r2SCAN gives Sc3MgPt2 (Pmc21) an elastic constant C44 of 11.2 GPa, an elastic constant C55 of 43.0 GPa and an elastic constant C66 of 23.9 GPa.